Simulation summary

## Ca2NiRh4As3 (space group #115)
r2SCAN meta-GGA results
spontaneous magnetization: 0.067 T
spin polarization P at the Fermi energy: 7 %

## Y2Pt8P (space group Cm), neutral Pt vacancy (site 2 of 5), 33-atom cell
DFT (PBEsol) results
electronic DOS in a window of about ±0.4 eV centered on the Fermi energy: 0.473 states/eV per atom

## Lu2GeSe (space group #166)
HSE06 hybrid DFT results
electronic DOS in a window of about ±0.2 eV centered on the Fermi energy: 0.109 states/eV per atom
GH: 49.87 GPa
Hill-averaged Young's modulus: 120.9 GPa
C11: 132.6 GPa
C12: 37.04 GPa
C13: 40.99 GPa

## BiMgO(AsO4) (space group #2), (010) slab, top layer O, then As
r2SCAN meta-GGA results
surface formation energy: 0.8 J/m2